With r2SCAN+SOC, we obtain for AuCa$_2$CuP$_2$ (P$\bar{6}$m2) a cell volume (Z = 1) of 117.8 Å³.
Calculations on BiLi$_2$NbO$_6$ (R$\bar{3}$) with WC yield a cell volume (hexagonal axes) of 346.9 Å³ and a number of atoms in the cell of 30.
With r2SCAN+D3(BJ)-ATM, we obtain for R-12 (Fdd2) a cell volume of 786.3 Å³ and a number of formula units Z of 8.
With HSE, we obtain for Mo$_2$VW$_3$ (P4/mmm) a cell volume of 91.13 Å³ and a number of formula units Z of 1.